Calculated properties

When Cd3ZnS2Se2 in R3m is calculated with PBEsol, the volume is 24.9 Å³/atom.

We ran r²SCAN+rVV10 on monoclinic Mo4TiSTe9 in Cm and found that its density of states within about 0.4 eV of the Fermi level is 0.336 states/eV per atom.

When Sr3PaTi2O9 in P-3m1 is calculated with r2SCAN, the net moment is 0.07 μB/atom.

We ran r²SCAN+rVV10 on Fm-3m PbSe(111) on P-3m1 Ge2Sb2Te5(0001) and found that its work of separation is 0.35 J/m² and its shortest distance across is 3.47 Å.

We ran PBEsol on SrAgSn in Imm2 (remark: without LO-TO splitting) and found that its top optical phonon is 149 cm-1.

When hexagonal Hf3Zr3MnSn2 in P-62m is calculated with r2SCAN, the log moment slope with log volume is 1.53.

When monoclinic Sr3Al2As4 in C2/c is calculated with r²SCAN+rVV10, the energy of formation is -1.17 eV/atom.

When Hf2Fe7 in C2/m is calculated with r2SCAN, the states at Fermi level with spin-orbit coupling is 0.54 per eV per atom and the cohesive energy with spin-orbit coupling is 5.06 eV/atom.

When triclinic SrIn14TcO24 in P-1 is calculated with HSE06, the calculated band gap is 2.18 eV.

When tetragonal La5Mg4In4 in I4/m is calculated with r2SCAN, the states at the Fermi level is 0.62 per eV per atom.

When pseudobrookite-type cobalt dititanate is calculated with r²SCAN+U, the mean Bader charge (Co) is 1.43 e, the mean Bader charge (Ti) is 2.38 e and the mean Bader charge (O) is -1.24 e.

When cubic PtP3 in Im-3 is calculated with r2SCAN, the energy of formation is -0.44 eV/atom.